First-principles data

Calculations on Hg4Se3Te (R3m, No. 160) with BEEF-vdW yield a cell volume V (hexagonal axes) of 804.1 Å³, a number of formula units Z of 3 and a volume per atom of 33.50 Å³.

With SevenNet-l3i5+D3(BJ) (machine-learned potential), we obtain for AlGa4AgSe8 (P-42m, No. 111) a cell volume V (14 atoms) of 339.0 Å³.

With PBE+D4, we obtain for Ga3As2Sb (I-4m2, No. 119) a cell volume V of 298.0 Å³ and a number of formula units Z of 2.

Calculations on LaIn2I5 (Imm2) with r²SCAN+rVV10 yield a cell volume V (32 atoms) of 1265 Å³ and a volume per atom of 39.53 Å³.

With r²SCAN+D4, we obtain for Ag2LiSO4 (I4/mmm, No. 139) a cell volume V (32 atoms) of 412.8 Å³ and a volume per atom of 12.90 Å³.

With DFT (r2SCAN), we obtain for CoIrVGe (P4mm, No. 99) a cell volume V (4 atoms) of 52.38 Å³.

Calculations on Pu2CsF6 (C2/m, No. 12) with DFT (r2SCAN) yield a cell volume V of 427.9 Å³, a number of formula units Z of 2 and a volume per atom of 23.77 Å³.

With DFT (PBEsol), we obtain for PbBa2Sb2 (Cmc21, No. 36) a cell volume V (20 atoms) of 765.0 Å³.

With Hartree-Fock, we obtain for BeCdZnMgSe4 (I-4, No. 82) a cell volume V (Z = 2) of 401.2 Å³.

Calculations on WV2IrO8 (Imm2) with DFT (r2SCAN) (remark: doubtful) yield a cell volume V (24 atoms) of 252.9 Å³ and a volume per atom of 10.54 Å³.

With DFT (r2SCAN), we obtain for Ga8C (C2, No. 5) a cell volume V (108 atoms) of 1973 Å³.

Calculations on RbYSe2O6 (Pnma, No. 62) with DFT (r2SCAN) yield a cell volume V (Z = 4) of 705.2 Å³.

With BEEF-vdW, we obtain for HgCd2S2Se (P1, No. 1) a cell volume V (Z = 2) of 302.5 Å³.

With DFT (PBE), we obtain for ZrHfSi2O8 (I-4m2, No. 119) a cell volume V (24 atoms) of 264.4 Å³.

Calculations on Zn9Ir2La (I41/amd, No. 141) with DFT (r2SCAN) yield a cell volume V (Z = 4) of 763.2 Å³.

Calculations on MoUB4 (Cmmm, No. 65) with PET-OMat-S (machine-learned potential) yield a cell volume V (Z = 4) of 249.6 Å³.